1. Sn2FeMn [Fm-3m]: MS1 (remark: another spin order may be lower) net moment 6.55 μB per formula unit
2. MnNb2O7 [C2/c]: DFT (PBEsol) total magnetic moment 0.00 μB/formula unit
3. Fe2CdSe4 [I-4]: DFT (r2SCAN) net moment 0.00 μB/formula unit
4. LaOHSe [P4/nmm]: DFT (r2SCAN) total spin moment 0.00 μB per formula unit